Calculated properties

crystal & symmetry & functional & remark & result \\
\hline
Al1 Ca1 In1 Te4 & P4/nbm & PET-MAD-S 1.6 (machine-learned potential) & - & volume of the conventional unit cell (Z = 2) 472.6 Å³ \\
Ge2 O7 Sr1 Zr1 & C2 & r2SCAN+rVV10 & - & volume of the conventional unit cell (22 atoms) 303.2 Å³; volume per atom 13.78 Å³ \\
Ba4 Ga2 O7 & P21/c & r²SCAN & - & volume of the conventional unit cell (Z = 6) 1364 Å³ \\
Ba3 In4 La1 & P4/mmm & SevenNet-0 (machine-learned potential) & doubtful: it relaxed to a cell whose proportions differ from the given one's by over 8% & volume of the conventional unit cell 293.2 Å³; number of formula units Z 1 \\
Na6Ti2O7 & P2/c & r²SCAN & - & volume of the conventional unit cell 421.2 Å³; number of formula units Z 2 \\
Al1 Co1 Mn1 Ni1 & F-43m & MS-PBEl & - & volume of the conventional unit cell 188.2 Å³; number of atoms in the cell 16 \\
Li4(PO4)F & P-1 & r²SCAN & - & volume of the conventional unit cell (20 atoms) 196.2 Å³ \\
O6 Sr2 Ti1 Zr1 & P4/mmm & PBEsol & - & volume of the conventional unit cell 129.7 Å³; number of atoms in the cell 10 \\
Li3SbTe3 & Pna21 & r2SCAN+D4 & - & volume of the conventional unit cell 783.2 Å³; number of formula units Z 4; volume per atom 27.97 Å³ \\
L12 ScRh3 & - & HSE06 & - & volume of the conventional unit cell 58.64 Å³; number of formula units Z 1; volume per atom 14.66 Å³ \\
Sb4STe5 & Cm & SevenNet-0+D3(BJ) (machine-learned potential) & - & volume of the conventional unit cell (20 atoms) 604.8 Å³ \\
gold(III) bromide & P21/c & r2SCAN+rVV10 & - & volume of the conventional unit cell 481.9 Å³; number of atoms in the cell 16 \\
Sc6Zn6SnSi2 & C2/m & LDA & - & volume of the conventional unit cell (Z = 2) 499.9 Å³ \\
Cd1 Mg1 Pt6 & Fm-3m & PBE & - & volume of the conventional unit cell 513.6 Å³; number of formula units Z 4; volume per atom 16.05 Å³ \\
tungsten diarsenide & C2/m & PBE & - & volume of the conventional unit cell (Z = 4) 207.6 Å³ \\
As1 Cu3 Se4 & I-42m & r²SCAN & - & volume of the conventional unit cell (Z = 2) 342.4 Å³; volume per atom 21.40 Å³ \\